Calculated properties

Formula	Symmetry	Case	Theory	Remark	Highest Γ-point phonon frequency [cm^-1]
MgInTiS4	Imma	-	r²SCAN	has imaginary modes; without LO-TO splitting	368
BaMn2Sn2	I4/mmm	+0.75% shear strain between [100] and [001]	PBEsol	doubtful: a reported test of magnetic order or of stability may not show what is said of it; without LO-TO splitting	215
InGaP2S8	P222	-	r²SCAN+rVV10	without LO-TO splitting	561
monoclinic Cu2CdSiTeS3	Cm	-	r²SCAN	without LO-TO splitting	482